We ran r²SCAN on Zr3NiPtAuAl3 (P-6) and found that its real part of the relative permittivity at 633 nm is 1.6 and its ε2 at 633 nm is 24.
We ran r²SCAN on tetragonal Sr₄Mg₃ (No. 139) and found that its real part of the relative permittivity at 633 nm is -9.4 and its ε2 at 633 nm is 8.1.